compound, symmetry, functional, result
CuMgP4O12, C2/c, DFT-r2SCAN, magnetic moment 1.00 μB/formula unit
VMoS4, P-6m2, DFT-r2SCAN, total spin moment per formula unit 0.94 μB
PdTeSe, P213, DFT-r2SCAN, total spin moment per formula unit 0.00 μB
NaLiCO3, P63/m, HSE06+D3, total magnetic moment per formula unit 0.00 μB